Computed values

crystal & space group & functional & result \\
\hline
triniobium octachloride & No. 164 & r2SCAN+rVV10 & cell volume 482.5 Å³; number of formula units Z 2 \\
zinc germanium arsenide & No. 160 & LDA & cell volume (hexagonal axes, 12 atoms) 262.5 Å³; volume per atom 21.87 Å³ \\
copper germanate & No. 62 & r2SCAN+U & cell volume 213.0 Å³; number of formula units Z 4 \\
Pt$_{4}$CaAs$_{2}$ & No. 136 & r2SCAN & cell volume (Z = 2) 244.9 Å³; volume per atom 17.49 Å³ \\
Ga$_{2}$MgSb$_{2}$Te & No. 44 & r2SCAN+rVV10 & cell volume 363.2 Å³; number of formula units Z 2 \\
InGa3As2P2 & Pmm2 & N12 & cell volume 178.8 Å³; number of atoms in the cell 8 \\
SnZrSr$_{2}$O$_{6}$ & No. 87 & PBE & cell volume 279.6 Å³; number of formula units Z 2; volume per atom 13.98 Å³ \\
Ce$_{2}$NaN$_{3}$ & No. 71 & r2SCAN & cell volume (Z = 2) 187.2 Å³; volume per atom 15.60 Å³ \\